Calculated properties

[r2SCAN+rVV10] Hg9O2F14 in P-3: shortest Hg–F bond length = 2.14 Å, shortest Hg–O bond length = 2.14 Å
[r2SCAN] gold in R-3m: L* value = 81, CIE 1976 a* coordinate = 10, C* value in CIELAB color space = 14
[r2SCAN] Bi2Ni2HfMg in I-42d, at a temperature of 600 K: a-axis lattice thermal conductivity = 3.6 W/m-K, κL along b = 3.6 W/m-K, lattice part of the thermal conductivity along c = 3.2 W/m-K
[r2SCAN] In5Bi3O12 in Ia-3d: number of 6s electrons per bismuth atom in filled states = 1.8, occupied Bi 6s band center relative to the valence band maximum = -8.29 eV, number of 6p electrons per bismuth atom in filled states = 1.3, occupied Bi 6p band center relative to the valence band maximum = -3.39 eV, number of 5s electrons per indium atom in filled states = 0.6, occupied In 5s band center relative to the valence band maximum = -4.85 eV
[r2SCAN+U+rVV10] VF3·2H2O in P21/c: electron effective mass for density of states calculations = 22 m₀, effective DOS Nc (T = 300 K) = 2.5e+21 cm^-3, spacing of the two lowest conduction bands in the spin channel of the CBM = 0.04 eV, density of states effective mass of holes = 21 m₀, Nv at 300 K = 2.4e+21 cm^-3, energy separation to the next valence band of the same spin = 0.09 eV
[r2SCAN+rVV10] struvite-type RbMgAsO4·6H2O: mh* along b = 7.5 m₀, effective mass of holes in the a direction = 48 m₀
[r2SCAN] tetragonal sodium thioantimonate in P-421c: mass-specific isochoric heat capacity at 298 K = 0.582 J/g·K
[r2SCAN] MnNaP in P4/nmm, at a temperature of 600 K: ω at 50% κph accumulation = 70 cm^-1, ω at 90% κph accumulation = 153 cm^-1
[r2SCAN+rVV10] SrC18 in P-62m: R at λ = 450 nm = 14 %, R at λ = 550 nm = 18 %, R at λ = 633 nm = 31 %, R at λ = 650 nm = 33 %
[r2SCAN] Zn4Pt3 in R-3m: absorption cross section per particle volume (C_abs/V) for a small sphere immersed in water, 400 to 700 nm = 22 μm²/μm³, absorption cross section per particle volume (C_abs/V) for a small sphere immersed in water, 700 to 1350 nm = 4.3 μm²/μm³
[r2SCAN+rVV10] Mg3K4H10 in I4/mmm: volume = 13.7 A^3/atom
[PBEsol+D3] BeRbP in P63/mmc: Hill-averaged shear modulus GH = 33.93 GPa, isotropic Young's modulus in the Voigt–Reuss–Hill (VRH) scheme = 81.57 GPa, elastic stiffness constant C11 = 126.1 GPa, elastic stiffness constant C12 = 30.50 GPa, elastic stiffness constant C13 = 6.36 GPa
[PET-OMAD-S (machine-learned potential)] HfO2 in P42/nmc, -1.2% biaxial strain in the (001) plane: energy relative to the unstrained structure = 5.692 meV atom⁻¹, average in-plane stress (tensile positive) = -7.176 GPa
[r2SCAN + SOC] stannite ZnCu2GeTe4 (remark: The undoped crystal's own electrons and holes change the coefficient by 10 μV/K or more up to 10²⁰ per cm³ at 300 K, up to 10²⁰ at 600 K and up to 10²⁰ at 900 K, and the second set's often at heavier doping and lower temperature too. Those values, of which some even have their sign reversed, hang on the overlap, and on giving electrons and holes the same relaxation time. r2SCAN can close a real gap. HSE06 gives these bands a gap of 0.22 eV): thermopower S (undoped, a direction, 300 K) = -11 uV/K, thermopower S (undoped, a direction, 600 K) = -18 uV/K, thermopower S (undoped, a direction, 900 K) = -19 uV/K, thermoelectric power of the undoped crystal parallel to the c axis at 300 K = 7 uV/K, thermoelectric power of the undoped crystal parallel to the c axis at 600 K = 17 uV/K, thermoelectric power of the undoped crystal parallel to the c axis at 900 K = 36 uV/K
[r2SCAN] La2Au3Zn6 in P-62m: wavelength of the reflectance dip = 500 nm, reflectance R(λ_dip) = 58 %
[r2SCAN] HfFeCoGa in F-43m: shortest Fe–Ga bond length = 2.62 Å, shortest Hf–Fe bond length = 2.62 Å
[r2SCAN+U] BaMn3(PO4)3 in Imma: high-frequency edge of the phonon DOS = 1158 cm^-1, maximum longitudinal phonon frequency at the Gamma point = 1158 cm^-1, ⟨ωph⟩ = 450 cm^-1, first-moment Debye temperature = 863 K, largest gap in the phonon spectrum = 180 cm^-1, vibrational energy at 0 K = 83.7 meV atom⁻¹
[r2SCAN+rVV10] hexagonal MoS2(0001)/orthorhombic Ca3GeO(011) interface: ideal work of separation (W_sep) = 0.903 J/m2, minimum interfacial distance = 2.85 Å
[r2SCAN with HSE06 band edges] ThOSe in P4/nmm, Nb on Th's site: donor ionization energy (+1/0) = 1.05 eV, acceptor ionization energy (0/−1) = 1.25 eV
[r2SCAN+rVV10] Tl3NdSm2S6 in C2/m: hole effective mass mh* normal to the (001) plane = 0.22 m₀, mh* along b = 0.52 m₀, effective mass of holes in the a direction = 0.52 m₀
[HSE06 + SOC] Sr6YSc(BO3)6 in R-3, electrons: S at carrier concentration 1e+18 cm⁻³ and T = 600 K = -674 uV/K, S at carrier concentration 1e+19 cm⁻³ and T = 600 K = -477 uV/K, S at carrier concentration 1e+20 cm⁻³ and T = 600 K = -290 uV/K, S at carrier concentration 1e+21 cm⁻³ and T = 600 K = -136 uV/K
[PBEsol] SnAuTi4C2 in P-6m2: DOS within ~0.2 eV of EF = 0.635 states/eV per atom, Hill-averaged shear modulus GH = 76.17 GPa, isotropic Young's modulus in the Voigt–Reuss–Hill (VRH) scheme = 197.5 GPa, elastic stiffness constant C11 = 279.2 GPa, elastic stiffness constant C12 = 114.3 GPa, elastic stiffness constant C13 = 91.85 GPa
[HSE06] hexagonal barium bromide, uniaxial strain ε = -1.5% along [1-100]: calculated energy gap = 5.02 eV
[HSE06 + SOC] VBa4N4 in P-1: intrinsic S(300 K) along the σ_max axis = 92 uV/K, intrinsic S(600 K) along the σ_max axis = 94 uV/K, intrinsic S(900 K) along the σ_max axis = 82 uV/K, S (undoped, second-best conducting axis, 300 K) = -366 uV/K, S (undoped, second-best conducting axis, 600 K) = -172 uV/K, S (undoped, second-best conducting axis, 900 K) = -97 uV/K